With r2SCAN+rVV10, we obtain for BiScTe3 (R-3m) a net moment per formula unit of 0.00 μB. Calculations on zircon-type ErCrO₄ with r2SCAN+U (remark: 4f moments left out) yield a net moment per formula unit of 1.00 μB. With r²SCAN, we obtain for Y₄MnO₇ (C2/m) a net moment per formula unit of 0.00 μB. Calculations on CsIr₂BiSb (I4mm) with r²SCAN yield a net moment per formula unit of 0.00 μB. Calculations on Na4Au2O (P4/nmm) with r²SCAN yield a net moment per formula unit of 0.00 μB. Calculations on Ru₄GeSi (P6̄m2) with r²SCAN (remark: another spin order may be lower) yield a net moment per formula unit of 2.62 μB. With r2SCAN+rVV10, we obtain for Rb₃Li₂CuZn₃TeS₅ (Imm2) a net moment per formula unit of 0.00 μB. Calculations on Pa₂Ag (R3̄m) with optB86b-vdW yield a net moment per formula unit of 0.00 μB.